Formula	Space group	Case	Theory	Remark	Result
C$_{10}$H$_{24}$BrN$_{2}$NaO$_{5}$	C2	-	r2SCAN and r2SCAN+rVV10	-	highest polar longitudinal optical phonon frequency 3475 cm^-1
Hf$_{2}$GaP (hafnium gallium phosphide)	P6$_{3}$/mmc	-	PBEsol	-	minimum optical phonon frequency ω$_{min}$ at the Γ point (imaginary modes negative) 62.70 cm^-1
copper(II) perrhenate	P$\bar{1}$	-	r2SCAN+U+rVV10	-	mean atomic volume 15 Å³/atom
Pt$_{4}$Sr$_{2}$Si$_{3}$Sb	P$\bar{4}$m2	-	r2SCAN	-	4d-projected local density of states at the Fermi level per eV per strontium atom 0.35; 5d-projected local density of states at the Fermi level per eV per platinum atom 0.28; 3p-projected local density of states at the Fermi level per eV per silicon atom 0.42; 5s-projected local density of states at the Fermi level per eV per antimony atom 0.065; 5p-projected local density of states at the Fermi level per eV per antimony atom 0.26
intermetallic ZrSc$_{2}$Ti$_{3}$Sn$_{3}$	Amm2	-	PBEsol	-	minimum optical phonon frequency ω$_{min}$ at the Γ point (imaginary modes negative) 95.05 cm^-1
intermetallic Mg$_{5}$In$_{6}$Bi	Immm	-	r2SCAN	-	Drude plasma frequency 6.38 eV; RMS Fermi velocity 9.51 ×10⁵ m/s; product of electrical resistivity ρ and carrier mean free path λ 12.4 ×10⁻¹⁶ Ω m²; lowest free-carrier plasma energy 5.82 eV; maximum plasma frequency 6.76 eV; best-axis ρλ 11.0 ×10⁻¹⁶ Ω m²
DyBe13	Fm-3c	-	r2SCAN	-	5d-projected local density of states at the Fermi level per eV per dysprosium atom 0.57
AuIn$_{2}$S (gold indium sulfide)	R$\bar{3}$m	-	r2SCAN	-	S NQCC (absolute value) 1.50 MHz; frequency of the uppermost S NQR line 0.752 MHz
TlTa$_{3}$O$_{12}$Se$_{2}$	P$\bar{3}$m1	-	r2SCAN	-	principal EFG component V$_{zz}$ at the Tl site 4.29 ×10²¹ V/m²; asymmetry parameter of the electric field gradient at Tl 0.00; principal EFG component V$_{zz}$ at the Se site -33.7 ×10²¹ V/m²; asymmetry parameter of the electric field gradient at Se 0.00
intermetallic Mg$_{3}$Bi	Pm$\bar{3}$m	-	r2SCAN	-	shear elastic modulus 13.8 GPa; elastic modulus (E) 37.3 GPa; Poisson's ratio 0.36; density ρ 4.88 g cm⁻³; bulk modulus B 43.0 GPa; A^U 0.48
Cu$_{3}$VS$_{4}$ (copper vanadium sulfide)	P$\bar{4}$3m	(100) face	r2SCAN	may be polar	specific surface energy 0.7 J/m2
YAgGe (yttrium silver germanide)	F$\bar{4}$3m	-	r2SCAN	-	C$_{11}$ 114 GPa; C$_{12}$ 67.9 GPa; C$_{44}$ 40.3 GPa
intermetallic Sc$_{3}$Zr$_{2}$	C2/c	-	r2SCAN	-	C$_{44}$ 39.5 GPa; C$_{55}$ 37.7 GPa; C$_{66}$ 37.1 GPa; C$_{15}$ -4.2 GPa; C$_{25}$ 1.7 GPa; C$_{35}$ 3.7 GPa
Ga$_{3}$AgAs$_{2}$Se$_{2}$	P$\bar{4}$m2	N$_{\mathrm{Se}}$ defect	r2SCAN with HSE06 band edges	-	number of singly occupied orbitals in the 0 charge state 1; number of singly occupied orbitals in the -1 charge state 0.00
TiMoIr₆	P6̄m2, #187	-	r2SCAN	-	bulk resistivity times mean free path along the axis where the product is largest 14.1 ×10⁻¹⁶ Ω m²
C₄H₄AgN₃O₂	Pca2₁	-	r2SCAN+rVV10	-	principal EFG component V$_{zz}$ at the Ag site -13.3 ×10²¹ V/m²; asymmetry parameter of the electric field gradient at Ag 0.73
EuPt$_{2}$H$_{6}$ (europium platinum hydride)	P4/mmm	-	r2SCAN	-	CIELAB lightness 93; a* -5; b* 19; C* value in CIELAB color space 19
MnHgTe$_{3}$O$_{12}$	P2	-	r2SCAN+U	-	E$_{hull}$ (compound itself excluded from the hull) 46 meV/atom
TlAuNpS$_{3}$ (thallium gold neptunium sulfide)	Cmcm	-	r2SCAN	-	E$_{coh}$ 4.24 eV atom⁻¹; density ρ 7.96 g cm⁻³; DFT+SOC formation energy -1.079 eV atom⁻¹
fcc La	Fm-3m	-	r2SCAN	-	density of states at the Fermi energy 1.97 per eV per atom
Lu2ZnO4	Fd-3m	-	r2SCAN+SOC	-	VB split-off energy 0.18 eV; valence-band spin splitting Δ$_{v}$ 0.00 meV; VB spin-splitting coefficient α 0.00 eV Å; magnitude of the conduction-band spin splitting 0.00 meV; conduction-band spin-splitting constant α 0.00 eV Å
ordered Hf$_{0.5}$Zr$_{0.5}$Zn$_{2}$	F$\bar{4}$3m	-	r2SCAN	-	density of electronic states g(E) within roughly 0.4 eV on either side of the Fermi level 0.921 states/eV per atom
FeSiO4	Cmcm	-	r2SCAN+U	-	density ρ 3.91 g cm⁻³; E$_{hull}$ (compound itself excluded from the hull) 249 meV/atom; density of states at the Fermi energy 0.09 per eV per atom
MgAg$_{2}$GeSe$_{4}$	I$\bar{4}$	-	r2SCAN+rVV10	-	DOS-weighted average of E − E$_{VBM}$ over occupied Se 4p states -2.72 eV
intermetallic SrPtIn$_{4}$	Pmma	-	r2SCAN	-	platinum 5d occupation number per atom 9.0; normalized first moment of the occupied Pt 5d projected density of states about E$_{F}$ -3.91 eV; indium 5s occupation number per atom 1.2; normalized first moment of the occupied In 5s projected density of states about E$_{F}$ -5.82 eV; indium 5p occupation number per atom 2.2; normalized first moment of the occupied In 5p projected density of states about E$_{F}$ -3.44 eV
KMgP3O9	P-6c2	interstitial H, in the growth that favours it most	r2SCAN with HSE06 band edges	-	defect formation energy at the valence band maximum (q = +1) -1.71 eV; defect formation energy at the valence band maximum (q = -1) 6.02 eV
MgCdTeSe	Cc	-	HSE06	-	calculated lowest direct bandgap 2.34 eV; calculated band gap with SOC 2.16 eV; calculated smallest direct gap including spin–orbit coupling (SOC) 2.16 eV
Ra$_{2}$PbTiO$_{6}$ (radium lead titanium oxide)	Fm$\bar{3}$m	-	r2SCAN	-	density ρ 9.11 g cm⁻³; E$_{hull}$ (compound itself excluded from the hull) 0 meV/atom; E$_{coh}$ 5.32 eV atom⁻¹
intermetallic Pt$_{4}$Cu$_{3}$Ga	I4/mmm	-	r2SCAN	-	compression modulus 213 GPa
Dy$_{2}$CuS$_{2}$O$_{14}$Te$_{2}$	P$\bar{1}$	-	r2SCAN	-	compression modulus 60 GPa
Mg$_{2}$BaLi$_{2}$GeTe$_{2}$	R$\bar{3}$m	-	r2SCAN+rVV10	-	shear elastic modulus 27 GPa; elastic modulus (E) 66 GPa
amorphous Ge15Se45Te40	-	-	r2SCAN+rVV10	a learned potential made the glass	density ρ 4.90 g cm⁻³